First-principles data

CaCeH₅ (I4₁md) / r2SCAN meta-GGA / plasma energy 0.54 eV / root-mean-square Fermi velocity 0.98 ×10⁵ m/s / ρλ 285 ×10⁻¹⁶ Ω m² / minimum unscreened plasma frequency 0.51 eV / plasma frequency along the direction where it is highest 0.56 eV / ρλ product along the best axis 279 ×10⁻¹⁶ Ω m²
Sr2Ni8P (Amm2) / r2SCAN meta-GGA / plasma energy 2.63 eV / root-mean-square Fermi velocity 2.52 ×10⁵ m/s / ρλ 20.2 ×10⁻¹⁶ Ω m² / minimum unscreened plasma frequency 1.90 eV / plasma frequency along the direction where it is highest 3.27 eV / ρλ product along the best axis 13.9 ×10⁻¹⁶ Ω m²
Mg₃Pt₂Sn₂ (P6₃/mmc) / r2SCAN meta-GGA / plasma energy 5.01 eV / root-mean-square Fermi velocity 8.22 ×10⁵ m/s / ρλ 16.7 ×10⁻¹⁶ Ω m² / minimum unscreened plasma frequency 3.84 eV / plasma frequency along the direction where it is highest 5.50 eV / ρλ product along the best axis 14.0 ×10⁻¹⁶ Ω m²
Sr₂AgSb₂ (C2/m) / r2SCAN+rVV10 / plasma energy 0.62 eV / root-mean-square Fermi velocity 3.19 ×10⁵ m/s / ρλ 474 ×10⁻¹⁶ Ω m² / minimum unscreened plasma frequency 0.37 eV / plasma frequency along the direction where it is highest 0.80 eV / ρλ product along the best axis 344 ×10⁻¹⁶ Ω m²
Rh2Pd3Pt3 (Immm) / r2SCAN meta-GGA / plasma energy 6.05 eV / root-mean-square Fermi velocity 4.53 ×10⁵ m/s / ρλ 7.22 ×10⁻¹⁶ Ω m² / minimum unscreened plasma frequency 5.52 eV / plasma frequency along the direction where it is highest 6.36 eV / ρλ product along the best axis 6.38 ×10⁻¹⁶ Ω m²
SrY₂Mg₃ (P4/mmm) / r2SCAN meta-GGA / plasma energy 3.03 eV / root-mean-square Fermi velocity 3.59 ×10⁵ m/s / ρλ 20.6 ×10⁻¹⁶ Ω m² / minimum unscreened plasma frequency 2.35 eV / plasma frequency along the direction where it is highest 3.32 eV / ρλ product along the best axis 17.7 ×10⁻¹⁶ Ω m²
Mg₂ZrPt₅ (I4/mmm) / r2SCAN meta-GGA / plasma energy 4.22 eV / root-mean-square Fermi velocity 5.78 ×10⁵ m/s / ρλ 16.9 ×10⁻¹⁶ Ω m² / minimum unscreened plasma frequency 4.05 eV / plasma frequency along the direction where it is highest 4.31 eV / ρλ product along the best axis 16.1 ×10⁻¹⁶ Ω m²
ErFeC₂ (Amm2) / r2SCAN meta-GGA / plasma energy 3.06 eV / root-mean-square Fermi velocity 3.27 ×10⁵ m/s / ρλ 18.4 ×10⁻¹⁶ Ω m² / minimum unscreened plasma frequency 2.36 eV / plasma frequency along the direction where it is highest 3.69 eV / ρλ product along the best axis 13.0 ×10⁻¹⁶ Ω m²
Ag4AuZn4 (I4/mmm) / r2SCAN meta-GGA / plasma energy 8.37 eV / root-mean-square Fermi velocity 12.8 ×10⁵ m/s / ρλ 9.25 ×10⁻¹⁶ Ω m² / minimum unscreened plasma frequency 8.22 eV / plasma frequency along the direction where it is highest 8.65 eV / ρλ product along the best axis 8.45 ×10⁻¹⁶ Ω m²
V3Br8 (R-3m) / r2SCAN+U+rVV10 / plasma energy 0.68 eV / root-mean-square Fermi velocity 0.86 ×10⁵ m/s / ρλ 102 ×10⁻¹⁶ Ω m² / minimum unscreened plasma frequency 0.06 eV / plasma frequency along the direction where it is highest 0.84 eV / ρλ product along the best axis 68.8 ×10⁻¹⁶ Ω m²
HfRhZnAl (F-43m) / r2SCAN meta-GGA / plasma energy 1.84 eV / root-mean-square Fermi velocity 2.32 ×10⁵ m/s / ρλ 36.7 ×10⁻¹⁶ Ω m²
VIr₃Ga₂ (P4/mmm) / r2SCAN meta-GGA / plasma energy 4.63 eV / root-mean-square Fermi velocity 5.58 ×10⁵ m/s / ρλ 14.4 ×10⁻¹⁶ Ω m² / minimum unscreened plasma frequency 4.28 eV / plasma frequency along the direction where it is highest 5.27 eV / ρλ product along the best axis 11.3 ×10⁻¹⁶ Ω m²